Computed values

Compound; Space group; Theory; E_mix (ref. SrAgCuGe₂ and EuAgCuGe₂, both I4̄m2) [meV atom⁻¹]; νH; Aggregate compressional wave velocity VP [km/s]; vt (polycrystal) [km/s]; Debye temperature from elastic constants [K]
Cu₂Ag₂EuSrGe₄; C222; DFT (PBEsol); 2.441; 0.282; 4.248; 2.340; 290.8